First-principles data

TaNb2MoW12 (#69), under 16 GPa / r2SCAN / distance from Ta to its farthest first-shell neighbor 2.719 Å / (V − V0)/V0 -4.886 %